DFT results

| crystal | space group | functional | remark | result |
|---|---|---|---|---|
| tetragonal CuAlTe$_{2}$ | #122 | GGA-PBE | - | unit-cell volume 449.4 Å³; number of formula units Z 4 |
| hexagonal Ta$_{3}$Hf$_{3}$GeSi$_{2}$ | #189 | r²SCAN | - | unit-cell volume (Z = 1) 159.0 Å³ |
| monoclinic CaMgB$_{2}$O$_{5}$ | #14 | r²SCAN | - | unit cell volume 731.5 Å³; number of formula units Z 8 |
| rhombohedral Ba$_{2}$SrRuO$_{6}$ | #148 | HISS | not the ground state | cell volume V (hexagonal axes, Z = 3) 457.5 Å³; volume per atom 15.25 Å³ |
| BeZnGe2As2P2 | C2 | GGA-PBEsol | - | unit-cell volume (Z = 2) 316.1 Å³ |
| orthorhombic W$_{2}$IrB$_{2}$ | #58 | r²SCAN | - | unit-cell volume 224.8 Å³; number of formula units Z 4 |
| La2MnSb4 | P-4m2 | r²SCAN | - | conventional cell volume (Z = 1) 207.3 Å³ |
| spinel CdGa$_{2}$O$_{4}$ | - | GGA-PBEsol | - | unit cell volume (Z = 8) 644.3 Å³ |
| trigonal GeO$_{2}$ | #162 | r2SCAN+U | - | unit cell volume (9 atoms) 82.17 Å³; volume per atom 9.130 Å³ |
| monoclinic Ga$_{3}$Al$_{2}$As$_{3}$P$_{2}$ | #8 | GGA-PBE | - | cell volume V 453.0 Å³; number of atoms in the cell 20; volume per atom 22.65 Å³ |
| monoclinic CaCSbF | #6 | r²SCAN | - | unit cell volume (64 atoms) 1223 Å³ |
| tetragonal Mn$_{3}$FeAl$_{4}$ | #123 | HSE | doubtful: it relaxed to a cell whose proportions differ from the given one's by over 8% | cell volume V 118.9 Å³; number of atoms in the cell 8 |